DFT results

r2SCAN+rVV10, an upper bound run on K₂TlGdI₆ (space group R3, rhombohedral) finished: depth of the polar well = 37.8 meV per atom, barrier to reversing the polarisation = 67.8 meV per atom